Calculated properties

3R-WS2 in R3m, +2.25% shear strain between [11-20] and [0001]; r2SCAN+D3(BJ); energy relative to the unstrained cell 0.462 meV/atom; shear stress 0.366 GPa
chalcopyrite CuAlTe2, +3% biaxial strain in (100), no Poisson relaxation; DFT-PBEsol; energy relative to the unstrained cell 17.75 meV/atom; mean in-plane stress, positive in tension 3.303 GPa
CdO in Fm-3m, (110) plane strained biaxially by -0.75%; DFT-r2SCAN; energy relative to the unstrained cell 0.986 meV/atom; mean in-plane stress, positive in tension -1.626 GPa
Ba2Cu2STeSe in Cm, +2% biaxial strain in (001), no Poisson relaxation; r2SCAN+D3(BJ)-ATM; energy relative to the unstrained cell 6.967 meV/atom; mean in-plane stress, positive in tension 2.064 GPa
wolframite-type ScTaO4 in P2/c, under uniaxial strain of -1.2% in the [010] direction; DFT-PBEsol; energy relative to the unstrained cell 0.990 meV/atom; uniaxial stress, positive in tension -1.960 GPa
Ba4PI4Br in C2/m, (100) plane strained biaxially by -0.8%; DFT-r2SCAN; energy relative to the unstrained cell 0.798 meV/atom; mean in-plane stress, positive in tension -0.349 GPa
Ca3GeO in Imma, +1.5% biaxial strain in the (001) plane; MACE-MPA-0+D3(BJ) (machine-learned potential); energy relative to the unstrained cell 3.908 meV/atom; mean in-plane stress, positive in tension 1.951 GPa
MgSiO3 ilmenite, under uniaxial strain of +1.5% in the [0001] direction; SOGGA; energy relative to the unstrained cell 1.840 meV/atom; uniaxial stress, positive in tension 4.851 GPa
ordered Sn0.25Si0.75 in P-3m1, +4.5% [0001] uniaxial strain, lateral dimensions fixed; DFT-r2SCAN; energy relative to the unstrained cell 25.27 meV/atom; uniaxial stress, positive in tension 7.344 GPa
Ca2W2N5 in C2/m, [010], [001] shear strain component = +4.5%; PET-OMAD-S (machine-learned potential); energy relative to the unstrained cell 5.758 meV/atom; shear stress 2.804 GPa
In7Te in Fm-3m, under uniaxial strain of +0.8% in the [111] direction; DFT-HSE06; energy relative to the unstrained cell -0.079 meV/atom; uniaxial stress, positive in tension 0.076 GPa
TaMoC2 in P-6m2, +6.75% shear strain between [0001] and [11-20]; PET-OMat-S (machine-learned potential); energy relative to the unstrained cell 25.70 meV/atom; shear stress 11.24 GPa
ScInBiO2 in I4mm, (001) plane strained biaxially by +1.2%; MACE-MPA-0 (machine-learned potential); energy relative to the unstrained cell 2.219 meV/atom; mean in-plane stress, positive in tension 1.539 GPa
VRu2Zn in P4/mmm, under uniaxial strain of -1% in the [110] direction; PET-MAD-S 1.6 (machine-learned potential); energy relative to the unstrained cell 1.137 meV/atom; uniaxial stress, positive in tension -2.611 GPa
TiFe2Ga in Fm-3m, (001) plane strained biaxially by -0.75%; MACE-MPA-0 (machine-learned potential); energy relative to the unstrained cell 1.071 meV/atom; mean in-plane stress, positive in tension -1.832 GPa
CdZn3Te4 in R3m, +1.5% uniaxial strain along [11-20]; DFT-r2SCAN; energy relative to the unstrained cell 1.185 meV/atom; uniaxial stress, positive in tension 0.834 GPa
CoV in Pm-3m, under uniaxial strain of -0.5% in the [110] direction; CHGNet 0.3.0 (machine-learned potential); energy relative to the unstrained cell 0.075 meV/atom; uniaxial stress, positive in tension -0.322 GPa
Bi2Sb4SeTe8 in Cm, (001) plane strained biaxially by +2.4%; r2SCAN+D3(BJ); energy relative to the unstrained cell 8.164 meV/atom; mean in-plane stress, positive in tension 1.615 GPa
Tl2H2I3Br in Fmm2, (001) plane strained biaxially by +1%; SCAN+rVV10; energy relative to the unstrained cell 0.549 meV/atom; mean in-plane stress, positive in tension 0.332 GPa
Na2CdSTe in P3m1, +2.25% shear strain between [1-100] and [0001]; rVV10; energy relative to the unstrained cell 0.591 meV/atom; shear stress 0.317 GPa
ordered Hg0.25Zn0.75S0.5Se0.5 in Pm, under uniaxial strain of +3% in the [100] direction; DFT (LDA); energy relative to the unstrained cell 6.613 meV/atom; uniaxial stress, positive in tension 3.262 GPa
ordered CuBS1.5Se0.5 in C2, (001) plane strained biaxially by +1%; DFT-r2SCAN; energy relative to the unstrained cell 1.919 meV/atom; mean in-plane stress, positive in tension 2.073 GPa
TaMn4Ru in F-43m, +2% biaxial strain in the (111) plane; MACE-MPA-0 (machine-learned potential); energy relative to the unstrained cell 7.800 meV/atom; mean in-plane stress, positive in tension 5.429 GPa
alpha-Bi2SeO5 in Aem2, under uniaxial strain of +0.8% in the [001] direction; rVV10; energy relative to the unstrained cell 0.300 meV/atom; uniaxial stress, positive in tension 0.730 GPa
YPb2SbO6 in C2/m, [001], [010] shear strain component = +4.5%; r2SCAN+SOC; energy relative to the unstrained cell 5.975 meV/atom; shear stress 2.974 GPa
Pb2CdBr6 in P-31m, -0.5% uniaxial strain along [11-20]; r2SCAN+rVV10; energy relative to the unstrained cell 0.089 meV/atom; uniaxial stress, positive in tension -0.127 GPa
ordered Mg0.4Hg0.2Zn0.4Te in R3m, [0001], [11-20] shear strain component = +6.75%; r2SCAN+D4; energy relative to the unstrained cell 6.083 meV/atom; shear stress 0.914 GPa
HfGeO4 in Cmmm, (001) plane strained biaxially by +1%; WC; energy relative to the unstrained cell 2.638 meV/atom; mean in-plane stress, positive in tension 3.708 GPa
TlSbF6 in R-3m, +3% shear strain between [1-100] and [11-20]; DFT-r2SCAN; energy relative to the unstrained cell 0.456 meV/atom; shear stress 0.315 GPa
ordered BaHf0.5Zr0.5F6 in C222, (100) plane strained biaxially by +0.5%; CHGNet 0.3.0 (machine-learned potential); energy relative to the unstrained cell 0.363 meV/atom; mean in-plane stress, positive in tension 0.743 GPa
CaCu2SiS4 in I-42m, +1.6% uniaxial strain along [100]; DFT-r2SCAN; energy relative to the unstrained cell 0.716 meV/atom; uniaxial stress, positive in tension 0.753 GPa
InAl3P4 in Amm2, +1% biaxial strain in the (100) plane; GFN1-xTB (tight binding); energy relative to the unstrained cell 1.802 meV/atom; mean in-plane stress, positive in tension 1.269 GPa